Computed values

Mg2SnPCl3 [#123] / PBE / cell volume V 166.8 Å³ / number of formula units Z 1
BaGaI3 [#62] / HSE06 / cell volume V (Z = 4) 860.6 Å³
CsGaSe2 [#15] / r2SCAN / volume of the conventional unit cell (Z = 4) 559.8 Å³
AcC6 [P6/mmm] / r2SCAN / cell volume V (Z = 1) 83.37 Å³ / volume per atom 11.91 Å³
Ta4Nb3W3 [#38] / PBEsol / unit-cell volume (Z = 2) 338.4 Å³
Zr2Ir2In [P4/mbm] / r2SCAN / unit cell volume (Z = 2) 189.7 Å³
Nb7Mo2 [Immm] / r2SCAN / unit cell volume (18 atoms) 313.4 Å³
Ba2ZrSnO6 [Fm-3m] / HSE06 / cell volume (40 atoms) 573.4 Å³ / volume per atom 14.34 Å³
HfMn2Pt9 [#164] / r2SCAN / cell volume V (Z = 1) 184.4 Å³
In5NSb4 [#82] / PBEsol+D3(BJ) / cell volume V (Z = 2) 579.6 Å³ / volume per atom 28.98 Å³
hexagonal Li3P [#194] / r2SCAN / unit-cell volume (8 atoms) 117.0 Å³
Ag6BiSb [#25] / r2SCAN / conventional cell volume (8 atoms) 160.2 Å³
TaNbB2 [#38] / SevenNet-l3i5 (machine-learned potential) / unit-cell volume 91.80 Å³ / number of formula units Z 2 / volume per atom 11.47 Å³
Ba2In2O5 [C2/m] / HSE06 / conventional cell volume (Z = 2) 309.7 Å³
Ba2ScRuO6 [#123] / r2SCAN / cell volume 135.9 Å³ / number of atoms in the cell 10
KIn6 [Pm-3m] / PET-OMAD-S (machine-learned potential) / volume of the conventional unit cell (7 atoms) 319.9 Å³